DFT (PBEsol) gives PbReF6 in No. 148 a unit cell volume (hexagonal axes) of 414.3 Å³ and a number of formula units Z of 3.
r2SCAN meta-GGA gives Ca3Rh2Ge7 in No. 65 a unit cell volume (Z = 2) of 477.8 Å³.
PET-OMat-S (machine-learned potential) predicts that Ag in Fm-3m has a volume of the conventional unit cell of 71.45 Å³, a number of atoms in the cell of 4 and a volume per atom of 17.86 Å³.
r2SCAN+D3(BJ) gives I4BrF3 in No. 44 a cell volume V of 495.9 Å³, a number of formula units Z of 2 and a volume per atom of 30.99 Å³.
EAM (force field) gives Au2CuAl3 in No. 164 a unit cell volume (6 atoms) of 99.70 Å³.
MACE-MPA-0 (machine-learned potential) predicts that CrAgSe4 in No. 10 has a volume of the unit cell of 142.4 Å³ and a number of atoms in the cell of 6.
HSE06 hybrid DFT predicts that NiGeN2 in No. 194 has a unit cell volume of 80.80 Å³ and a number of atoms in the cell of 8.
DFT-LDA gives InGaNAs in R3m a volume of the unit cell (hexagonal axes, 12 atoms) of 222.0 Å³.
r2SCAN+U predicts that PbFe12O19 in No. 194 has a conventional cell volume (64 atoms) of 696.3 Å³.
PBE+U gives Rb2K4Cr2O7 in No. 14 a conventional cell volume of 593.4 Å³ and a number of formula units Z of 2.
PET-OMat-S (machine-learned potential) gives Ga3AlP4 in No. 115 a volume of the unit cell (8 atoms) of 167.0 Å³ and a volume per atom of 20.87 Å³.
r2SCAN meta-GGA gives HfTiN in No. 65 a volume of the unit cell of 165.7 Å³ and a number of formula units Z of 4.
DFT (PBEsol) gives Ca4PTe2Cl in No. 139 a unit-cell volume (Z = 2) of 453.8 Å³.
PET-OMat-S+D3(BJ) (machine-learned potential) gives PtHgF6 in No. 148 a conventional cell volume (hexagonal axes) of 347.2 Å³ and a number of atoms in the cell of 24.
PET-OMat-S (machine-learned potential) gives Y3B in R-3m a cell volume (hexagonal axes) of 323.4 Å³ and a number of formula units Z of 3.
r2SCAN+rVV10 predicts that LiIn2Br3 in No. 62 has a cell volume of 725.3 Å³ and a number of formula units Z of 4.
PBE+D3(BJ) gives MgIn2Se4 in No. 166 a volume of the conventional unit cell (hexagonal axes, Z = 3) of 567.9 Å³.
PBE+U predicts that Li4CrMn3O8 in P-1 has a conventional cell volume of 151.0 Å³ and a number of formula units Z of 1.
HSE06 hybrid DFT predicts that Rb2SnH5F in No. 107 has a cell volume V of 324.1 Å³, a number of atoms in the cell of 18 and a volume per atom of 18.01 Å³.
DFT (PBEsol) gives In2Al4N3As3 in No. 8 a unit cell volume (Z = 2) of 417.6 Å³ and a volume per atom of 17.40 Å³.
DFT (PBEsol) predicts that TaNbMoWAs8 in No. 8 has a unit cell volume of 412.3 Å³ and a number of formula units Z of 2.
r2SCAN meta-GGA gives Y3ScTi4O14 in No. 15 a unit cell volume of 1007 Å³ and a number of formula units Z of 4.
SOGGA predicts that Sr2CaPBi in P4/mmm has a unit cell volume (Z = 1) of 173.3 Å³.
HSE06 hybrid DFT gives monoclinic InTaO4 a cell volume V of 144.5 Å³ and a number of atoms in the cell of 12.
LAK predicts that In3AlP2As2 in No. 156 has a conventional cell volume of 213.6 Å³ and a number of atoms in the cell of 8.
DFT (PBEsol) predicts that TiNbGe in No. 189 has a unit cell volume (9 atoms) of 144.7 Å³.
PBE+D3 predicts that AgCuHgI4 in No. 16 has a unit cell volume (7 atoms) of 248.8 Å³.
r2SCAN+U predicts that Li2Fe3VO8 in No. 44 has a volume of the unit cell of 285.0 Å³, a number of atoms in the cell of 28 and a volume per atom of 10.18 Å³.
PBE+U predicts that Cr3O8 in No. 2 has a unit cell volume of 178.6 Å³ and a number of formula units Z of 1.
rVV10 gives SnTe2 in No. 137 (remark: doubtful: it relaxed to a cell whose proportions differ from the given one's by over 8%) a volume of the unit cell (6 atoms) of 223.9 Å³.
r2SCAN+rVV10 gives Cs2KGaSb2 in No. 72 a cell volume (24 atoms) of 963.8 Å³ and a volume per atom of 40.16 Å³.
PET-OMat-S (machine-learned potential) gives MgTlBiCl6 in No. 149 a unit cell volume of 291.9 Å³, a number of atoms in the cell of 9 and a volume per atom of 32.43 Å³.